Calculated properties

At the DFT (r2SCAN) level, Ta3Mo4Sb (space group R3) shows a shear modulus of 81 GPa and a Young's modulus of elasticity of 218 GPa.
At the r2SCAN+rVV10 level, Ba3SrTe4 (space group Cmmm) shows a shear modulus of 19.5 GPa, a Young's modulus of elasticity of 49.0 GPa, a Poisson coefficient of 0.26, a mass per unit volume of 5.03 g/cm³, a bulk modulus under hydrostatic loading of 33.4 GPa and a universal anisotropy of 1.4.
According to r2SCAN+rVV10, In2Se2S (space group C2/m) has a shear modulus of 14.7 GPa, a Young's modulus of elasticity of 36.5 GPa, a Poisson coefficient of 0.24, a mass per unit volume of 5.14 g/cm³, a bulk modulus under hydrostatic loading of 19.3 GPa and a universal anisotropy of 2.9.
At the DFT (r2SCAN) level, Pd5AgAu4 (space group P4/mmm) shows a shear modulus of 42.9 GPa, a Young's modulus of elasticity of 118 GPa, a Poisson coefficient of 0.38, a mass per unit volume of 14.7 g/cm³, a bulk modulus under hydrostatic loading of 163 GPa and a universal anisotropy of 1.3.